Calculated properties

[r2SCAN meta-GGA] BaV3NS4 [Pmmn, no. 59]: magnetic moment = 0.00 Bohr magnetons per atom
[MACE-MPA-0 (machine-learned potential)] Ti5Mg4 [I4/mmm, no. 139]: wavenumber of the lowest-lying optical phonon at the Brillouin zone centre (negative if imaginary) = -121.0 cm⁻¹
[r2SCAN meta-GGA] ZrAu3 [Pmmn, no. 59], (100) surface plane, 4.8 Å thin film: WF = 4.52 eV
[DFT (PBEsol)] Ta2Si [I4/mcm, no. 140], (100) surface plane, 6.1 Å thin film: WF = 3.97 eV
[r2SCAN meta-GGA] Sr2IrCuIn4 [Amm2, no. 38]: real part ε_1 of the complex permittivity for 633 nm light = -2.6, imaginary permittivity ε″ at 633 nm = 14
[HSE06 hybrid DFT] Sr2Pt4CuAl3 [P-4m2, no. 115], In_{Al} defect (4-fold site), 1 out of 12: substitution energy E_sub = 0.45 eV
[r2SCAN+rVV10] a-Al0.63Sr0.21K0.16O1.235 (remark: a learned potential made the glass): k_min(300 K) in the Cahill-Pohl model = 0.98 W m-1 K-1, Cahill-Pohl lower limit to the thermal conductivity at high T = 1.1 W m-1 K-1, v_L = 5.72 km s⁻¹, transverse acoustic velocity = 3.13 km s⁻¹
[r2SCAN meta-GGA] Sc4Ru3Au [P4/mmm]: formation energy per atom = -0.69 eV/atom